At the PBEsol level, Zr3TiN4 in I4/mmm shows an ω<sub>log</sub> of 26.1 meV, a defect-free London length λ<sub>L</sub> of 34 nm, a superconducting coherence length in the clean limit of 50 nm, a Fermi-surface variation of the superconducting energy gap Δ of 34 % and a λ<sub>ep</sub>⟨(ħω)²⟩ of 1095 meV².